Computed values

According to r2SCAN+D3(BJ), ordered MoS0.5Se1.5 [Pmn21, orthorhombic] has a unit cell volume of 237.8 Å³, a number of atoms in the cell of 12 and a volume per atom of 19.81 Å³.
According to PET-OMat-S+D3(BJ) (machine-learned potential), Bi4RuBr2 [I4/m, tetragonal] (remark: doubtful: the cell's symmetry or starting geometry may have kept it from a lower structure) has a volume of the unit cell of 843.0 Å³ and a number of atoms in the cell of 28.
At the DFT (r2SCAN) level, BeTiGe [P63/mmc, hexagonal] shows a unit cell volume (6 atoms) of 79.68 Å³ and a volume per atom of 13.28 Å³.
According to r2SCAN+rVV10, Ga2SbAs3 [P-3m1] has a unit cell volume of 122.5 Å³, a number of atoms in the cell of 6 and a volume per atom of 20.41 Å³.
At the DFT (r2SCAN) level, gupeiite (Fe3Si) shows a unit-cell volume (16 atoms) of 178.0 Å³.
At the DFT (r2SCAN) level, Ga2SrN2 [R-3m, rhombohedral] shows a conventional cell volume (hexagonal axes, Z = 3) of 215.5 Å³.
At the DFT (PBEsol) level, In2PAs [Pmc21] shows a unit cell volume of 213.8 Å³ and a number of atoms in the cell of 8.
According to r2SCAN+rVV10, Ir2Sn3S3 [R-3, rhombohedral] has a volume of the conventional unit cell (hexagonal axes, Z = 6) of 1008 Å³.